When free holes in As1 Bi2 S2 in C2/m is calculated with r2SCAN + SOC (remark: The undoped crystal's own electrons and holes change the coefficient by 10 μV/K or more up to 10¹⁹ per cm³ at 300 K, up to 10¹⁹ at 600 K and up to 10²⁰ at 900 K, and the second set's often at heavier doping and lower temperature too. Those values, of which some even have their sign reversed, hang on the gap, and on giving electrons and holes the same relaxation time. r2SCAN usually makes a gap too narrow. HSE06 gives these bands a gap of 0.12 eV), the maximum PF/τ at 600 K with a Seebeck coefficient of at least 100 μV/K in magnitude is 5.0 ×10¹⁰ W/(m K² s).

We ran r2SCAN + SOC on CB electrons in uranium oxytetrafluoride in R3m (remark: The electrons are so heavy that they may hop rather than move in bands, which the calculation assumes) and found that its maximum PF/τ at room temperature is 1.9 ×10¹⁰ W/(m K² s), its maximum PF/τ at 600 K is 1.8 ×10¹⁰ W/(m K² s) and its maximum PF/τ at 900 K is 1.7 ×10¹⁰ W/(m K² s).

When holes in Ba3P4O13 in P-1 is calculated with HSE06 + SOC (remark: The holes are so heavy that they may hop rather than move in bands, which the calculation assumes), the maximum PF/τ at room temperature is 2.7 ×10¹⁰ W/(m K² s).

When free holes in Ba1 Nb1 O3 in P6_3/mmc is calculated with r2SCAN + SOC (remark: The undoped crystal's own electrons and holes change the coefficient by 10 μV/K or more up to 10¹⁹ per cm³ at 300 K, up to 10²⁰ at 600 K and up to 10²⁰ at 900 K, and the second set's often at heavier doping and lower temperature too. Those values hang on the gap, and on giving electrons and holes the same relaxation time. r2SCAN usually makes a gap too narrow. HSE06 gives these bands a gap of 0.84 eV), the maximum PF/τ at room temperature is 10 ×10¹⁰ W/(m K² s), the maximum PF/τ at 600 K is 24 ×10¹⁰ W/(m K² s) and the maximum PF/τ at 900 K is 31 ×10¹⁰ W/(m K² s).